{"compound": "Pb3SnTe4", "space_group": "P4/mmm", "method": "r2SCAN+rVV10", "remark": "has imaginary modes", "most negative vibrational frequency of the lattice [cm-1]": -37, "ω_max [cm-1]": 126, "maximum ω_LO(Γ) [cm-1]": 123}
{"compound": "Sr2ScTaO6", "space_group": "C2/m, No. 12", "method": "DFT (r2SCAN)", "remark": "has imaginary modes", "most negative vibrational frequency of the lattice [cm-1]": -53, "ω_max [cm-1]": 840}
{"compound": "MnNbVSe4", "space_group": "Cm, No. 8", "method": "DFT (r2SCAN)", "remark": "has imaginary modes", "most negative vibrational frequency of the lattice [cm-1]": -88}
{"compound": "Ba2MnTiS6", "space_group": "R-3m, No. 166", "method": "DFT (r2SCAN)", "remark": "has imaginary modes", "most negative vibrational frequency of the lattice [cm-1]": -38}
{"compound": "As8Se9", "space_group": "R-3m, No. 166", "method": "r2SCAN+rVV10", "remark": "has imaginary modes", "most negative vibrational frequency of the lattice [cm-1]": -52}
{"compound": "Na3Fe2Cl8", "space_group": "C2/m, No. 12", "method": "r2SCAN+U+rVV10", "remark": "has imaginary modes", "most negative vibrational frequency of the lattice [cm-1]": -144}
{"compound": "FeSnOS", "space_group": "P4/nmm, No. 129", "method": "DFT (r2SCAN)", "remark": "has imaginary modes", "most negative vibrational frequency of the lattice [cm-1]": -36, "ω_max [cm-1]": 523}
{"compound": "TaClF8", "space_group": "Pcca, No. 54", "method": "r2SCAN+rVV10", "remark": "has imaginary modes", "most negative vibrational frequency of the lattice [cm-1]": -23, "ω_max [cm-1]": 780}
{"compound": "LaAg2IrO6", "space_group": "P21/c, No. 14", "method": "DFT (r2SCAN)", "remark": "has imaginary modes", "most negative vibrational frequency of the lattice [cm-1]": -32}
{"compound": "LaCrO3", "space_group": "Pm-3m", "method": "r2SCAN+U", "remark": "has imaginary modes", "most negative vibrational frequency of the lattice [cm-1]": -199, "ω_max [cm-1]": 819, "maximum ω_LO(Γ) [cm-1]": 748}
{"compound": "Sn3Se4", "space_group": "C2/m, No. 12", "method": "r2SCAN+rVV10", "remark": "has imaginary modes", "most negative vibrational frequency of the lattice [cm-1]": -49, "ω_max [cm-1]": 192}
{"compound": "A15 Nb3Al", "method": "DFT (r2SCAN)", "remark": "has imaginary modes", "most negative vibrational frequency of the lattice [cm-1]": -89, "ω_max [cm-1]": 297}